formula, space group, functional, result
Ag2O6TeZr, No. 148, r²SCAN, mean on-site interatomic force constant (IFC) for Ag 64 N/m; mean on-site interatomic force constant (IFC) for Zr 283 N/m; mean on-site interatomic force constant (IFC) for Te 673 N/m; mean on-site interatomic force constant (IFC) for O 200 N/m
high-pressure clinoenstatite (MgSiO3), C2/c, r²SCAN, mean on-site interatomic force constant (IFC) for Mg 174 N/m; mean on-site interatomic force constant (IFC) for Si 735 N/m; mean on-site interatomic force constant (IFC) for O 333 N/m
Cu2SnSe2S, Cmc21, r²SCAN, mean on-site interatomic force constant (IFC) for Cu 62 N/m; mean on-site interatomic force constant (IFC) for Sn 166 N/m; mean on-site interatomic force constant (IFC) for Se 127 N/m; mean on-site interatomic force constant (IFC) for S 121 N/m
Mg2C3, C2/m, r²SCAN, mean on-site interatomic force constant (IFC) for Mg 111 N/m; mean on-site interatomic force constant (IFC) for C 468 N/m
CuSc5Te8, F-43m, r2SCAN+rVV10, mean on-site interatomic force constant (IFC) for Cu 53 N/m; mean on-site interatomic force constant (IFC) for Sc 105 N/m; mean on-site interatomic force constant (IFC) for Te 94 N/m
Ge2K2O6Zn, No. 20, r²SCAN, mean on-site interatomic force constant (IFC) for K 35 N/m; mean on-site interatomic force constant (IFC) for Zn 187 N/m; mean on-site interatomic force constant (IFC) for Ge 597 N/m; mean on-site interatomic force constant (IFC) for O 250 N/m
MgS, No. 160, r²SCAN, mean on-site interatomic force constant (IFC) for Mg 113 N/m; mean on-site interatomic force constant (IFC) for S 126 N/m
Cl7INb3, No. 156, r2SCAN+rVV10, mean on-site interatomic force constant (IFC) for Nb 291 N/m; mean on-site interatomic force constant (IFC) for I 146 N/m; mean on-site interatomic force constant (IFC) for Cl 104 N/m